Computed values

[r2SCAN] Pt3Ru (P4/nmm, tetragonal), pressurized to 10 GPa: volume strain εV = -3.173 %